First-principles data

With HISS+SOC, we obtain for tetragonal Au<sub>2</sub>MgSiSe<sub>4</sub> [I-42m, tetragonal] a unit-cell volume of 390.3 Å³ and a number of atoms in the cell of 16.
Calculations on tetragonal CuMo<sub>2</sub>Ti<sub>3</sub> [P4/mmm, tetragonal] with EAM (force field) yield a unit-cell volume (Z = 1) of 95.94 Å³.